First-principles data

crystal	symmetry	functional	result
Cs3Rb5S4	Pm	PBEsol	volume of the conventional unit cell 433.9 Å³; number of atoms in the cell 12
SnSi2	P3m1	BLYP	unit cell volume (6 atoms) 163.6 Å³
ordered InP0.5As0.5	P-4m2	PBEsol	volume of the unit cell (4 atoms) 106.9 Å³
C54 titanium disilicide	-	PET-MAD-S 1.6 (machine-learned potential)	cell volume V (24 atoms) 332.5 Å³
Y5Ti3Sb8	R-3m	MACE-MPA-0 (machine-learned potential)	volume of the conventional unit cell (hexagonal axes, 48 atoms) 1281 Å³
Ta4VC5	C2/m	r2SCAN	volume of the unit cell (20 atoms) 216.3 Å³
Cs11La13N2Se3S20	Pm	r2SCANh	unit cell volume 1554 Å³; number of formula units Z 1
MnRh5Cu2	I4/mmm	MACE-MPA-0 (machine-learned potential)	volume of the conventional unit cell 217.3 Å³; number of formula units Z 2
Sr3H3I2Br	P4/nmm	r2SCAN+rVV10	cell volume (Z = 2) 440.5 Å³; volume per atom 24.47 Å³
Ba6Sc2Al4O15	P2/c	r2SCAN	cell volume V 807.8 Å³; number of formula units Z 2
InGaAsSb	Pmm2	PBEsol+D3(BJ)	cell volume 109.8 Å³; number of formula units Z 1; volume per atom 27.44 Å³
PdCo2Ni	P21/m	EAM (force field)	unit cell volume (Z = 2) 97.63 Å³; volume per atom 12.20 Å³
KCdCO3F	P-6m2	PET-OMat-S (machine-learned potential)	conventional cell volume (7 atoms) 102.9 Å³
Cs3Sc8Zr4O8N8	R-3m	r2SCAN+rVV10	unit-cell volume (hexagonal axes, Z = 6) 2636 Å³
FrYSe2	R-3m	r2SCAN+SOC	unit-cell volume (hexagonal axes, Z = 3) 400.9 Å³
In2Mg	I4/mcm	r2SCAN+D3(BJ)-ATM	conventional cell volume 293.7 Å³; number of formula units Z 4